First-principles data

According to r2SCAN with HSE06 band edges, Li on Be's site in La3BeAlS7 (space group P63) (in the growth that favours it most) has a formation energy with Fermi level in mid gap of 0.54 eV.

According to r2SCAN with HSE06 band edges, an O atom occupying a P lattice site in chalcopyrite magnesium germanium diphosphide (growth conditions most conducive to defect formation) has a formation energy with Fermi level in mid gap of 2.66 eV.